| Compound | Space group | Theory | Result |
|---|---|---|---|
| Mg4Rh2Ag3 | P-3m1 | PBEsol | cell volume V 144.2 Å³; number of atoms in the cell 9; volume per atom 16.02 Å³ |
| K2MgSnS4 | P2/m | r2SCAN | cell volume V 185.9 Å³; number of atoms in the cell 8 |
| tetragonal MgZnO2 | P4/mmm, no. 123 | PET-OMat-S (machine-learned potential) | cell volume V 39.77 Å³; number of formula units Z 1; volume per atom 9.942 Å³ |
| CaRe2Si2 | I4/mmm | r2SCAN | cell volume V (Z = 2) 172.7 Å³; volume per atom 17.27 Å³ |
| CrSi2-type TaGe2 | - | r2SCAN | cell volume V 144.2 Å³; number of atoms in the cell 9 |
| orthorhombic N2O3 | P212121, no. 19 | r²SCAN+rVV10 | cell volume V (Z = 4) 263.6 Å³; volume per atom 13.18 Å³ |
| rhombohedral AcV3(BO3)4 | R3, no. 146 | r²SCAN+U | cell volume V (hexagonal axes) 630.6 Å³; number of formula units Z 3; volume per atom 10.51 Å³ |
| tetragonal B5N4P | I-4, no. 82 | GFN1-xTB (tight binding) | cell volume V 140.2 Å³; number of formula units Z 2 |
| 1T-TiTe2 | - | r²SCAN+D3(BJ) | cell volume V (3 atoms) 81.05 Å³ |
| cubic ZrSn5N8 | F-43m, no. 216 | PBEsol | cell volume V (Z = 4) 742.8 Å³ |
| hexagonal ordered Sn0.5Ge0.5 | P63/mmc, no. 194 | r2SCAN | cell volume V (4 atoms) 96.97 Å³; volume per atom 24.24 Å³ |
| monoclinic CaAgCoF6 | C2/c, no. 15 | r²SCAN+U | cell volume V (Z = 4) 507.2 Å³; volume per atom 14.09 Å³ |
| hexagonal CaAuP | P63/mmc, no. 194 | SCAN | cell volume V (Z = 2) 122.7 Å³; volume per atom 20.45 Å³ |
| Nb4Fe4Si7 | I4/mmm | r2SCAN | cell volume V (Z = 4) 792.6 Å³ |
| monoclinic RbCu2AgTeSe | Cm, no. 8 | HSE06 | cell volume V (12 atoms) 392.8 Å³; volume per atom 32.73 Å³ |
| orthorhombic NaNpCl4 | Imma, no. 74 | r²SCAN+rVV10 | cell volume V (24 atoms) 736.3 Å³ |
| pirquitasite (Ag2ZnSnS4) | I-4, no. 82 | r²SCAN+rVV10 | cell volume V (16 atoms) 361.9 Å³; volume per atom 22.62 Å³ |
| tetragonal VRuIr6 | P4/mmm, no. 123 | r2SCAN | cell volume V (Z = 1) 111.5 Å³ |
| rhombohedral In3Bi3Se8 | R-3m, no. 166 | r2SCAN | cell volume V (hexagonal axes, 42 atoms) 1283 Å³ |
| orthorhombic K4F3Br | Pmmm, no. 47 | vdW-DF-cx | cell volume V (8 atoms) 192.7 Å³ |
| orthorhombic NaAlSi | Pnma, no. 62 | LAK | cell volume V 231.5 Å³; number of formula units Z 4 |
| cubic SrZrO3 | Pm-3m | PBEsol | cell volume V 70.62 Å³; number of formula units Z 1 |
| CrHf2Pd | Fm-3m | LDA | cell volume V (Z = 4) 258.2 Å³ |
| tetragonal Pt4In | I4/m, no. 87 | PET-OMAD-S (machine-learned potential) | cell volume V 158.1 Å³; number of atoms in the cell 10 |
| rhombohedral Ta36AuSi17C18 | R3m, no. 160 | r2SCAN | cell volume V (hexagonal axes) 2976 Å³; number of formula units Z 3 |
| trigonal BaMg3Cd2Bi4 | P-3m1, no. 164 | r²SCAN+rVV10 | cell volume V (Z = 1) 309.5 Å³; volume per atom 30.95 Å³ |
| monoclinic ordered Sc0.75Al0.25N | P2/m, no. 10 | PET-OMAD-S (machine-learned potential) | cell volume V 168.0 Å³; number of atoms in the cell 16 |
| monoclinic SrHfSnS5 | C2/c, no. 15 | r2SCAN | cell volume V (32 atoms) 821.4 Å³; volume per atom 25.67 Å³ |
| tetragonal Cd4SiGe3N8 | P-4, no. 81 | HSE06 | cell volume V 203.2 Å³; number of atoms in the cell 16 |
| tetragonal Cu2InGaSe4 | I-4, no. 82 | r²SCAN+D3(BJ) | cell volume V 388.3 Å³; number of formula units Z 2; volume per atom 24.27 Å³ |
| monoclinic Pt2Cu | C2/c, no. 15 | HSE12 | cell volume V (Z = 4) 170.3 Å³ |
| diamond cubic Sn | - | GFN1-xTB (tight binding) | cell volume V 275.4 Å³; number of atoms in the cell 8 |